Calculated properties

According to PBEsol, SrCaGe$_2$N$_2$ (P2$_1$/m) (2/2 superlattice) has a theoretical band gap of 0.0 eV.

At the r2SCAN level, a (10-10) film of Zr3C2N (about 8 Å thick ({211} on the underlying cubic axes), with B for the outermost C) shows a theoretical band gap of 0.0 eV.

According to PBEsol, a (100) film of CaPdAgSi2 (about 10 Å thick, with Au for the outermost Ag) has a theoretical band gap of 0.0 eV.

At the PBEsol level, the (0 0 1) facet of Cu$_2$Ge (copper germanide) (P4/nmm) (11.9 Å thin film) shows a theoretical band gap of 0.0 eV.

At the HSE06 level, SrGaS3 (P-1) shows a theoretical band gap of 3.4 eV.

At the HSE06 level, FeCl$_6$ (iron chloride) (P-1) shows a theoretical band gap of 1.1 eV.

According to HSE06, AgB$_3$O$_5$ (Pna2$_1$) has a theoretical band gap of 4.5 eV.

According to WC, MnP-type molybdenum monoarsenide (Pnma) ([001]–[010] shear strain: +2.25%) has a theoretical band gap of 0.0 eV.